First-principles data

When CaAgSbTe3 [P2_1/m] is calculated with r²SCAN+rVV10, the closest Ag–Ag contact distance is 2.82 Å, the nearest-neighbour Ag–Te distance is 2.88 Å, the nearest-neighbour Sb–Te distance is 2.97 Å and the nearest-neighbour Ca–Te distance is 3.22 Å.
We ran r²SCAN+U on In2VO5 [Pna2_1] and found that its calculated density is 6.39 g/cm^3 and its formation energy with respect to competing phases is 0 meV per atom. Measurements on In2VO5 (Pnma) find a density of 6.52 g/cm³ (single crystal, measured density).
We ran r2SCAN meta-GGA on BaMgInSn2 [I-4m2] and found that its lowest optical phonon frequency at Γ (imaginary shown as negative) is 44.20 cm-1.
We ran r²SCAN+rVV10 on CsY2Te3 [P6_3/mmc] and found that its atomic volume is 35.1 Å³/atom.
When ZnHfO3 [I4/mcm] is calculated with r²SCANh, the calculated smallest valence-to-conduction band gap at the same k-point is 1.970 eV.
We ran r2SCAN meta-GGA on HfCoPt2 [I4/mmm] and found that its ρλ figure of merit along the worst transport axis is 17.9 ×10⁻¹⁶ Ω m² and its spin polarization of the current is 12 %.
We ran r²SCAN with HSE06 band edges on Ba vacancy in BaTi4O9 [Pmmn] and found that its charge-state transition level (4+/3+) referenced to the VBM is 0.11 eV, its charge-state transition level (4+/3+) under the CBM is 4.32 eV, its charge-state transition level (3+/2+) referenced to the VBM is 0.79 eV, its charge-state transition level (3+/2+) under the CBM is 3.64 eV, its charge-state transition level (2+/+) referenced to the VBM is 1.16 eV and its charge-state transition level (2+/+) under the CBM is 3.27 eV.
We ran r2SCAN meta-GGA on La2InO2 [I4/mmm] (+1.6% biaxial strain in the (001) plane) (remark: doubtful: the average over energy may be far from the value at the Fermi level itself, and can even change the other way) and found that its electronic DOS in a window of about ±0.2 eV centered on the Fermi energy is 0.978 states/eV per atom.